Y2RuTe2 [I-42d]
functional: r²SCAN+rVV10
unit-cell volume: 515.4 Å³
number of atoms in the cell: 20
volume per atom: 25.77 Å³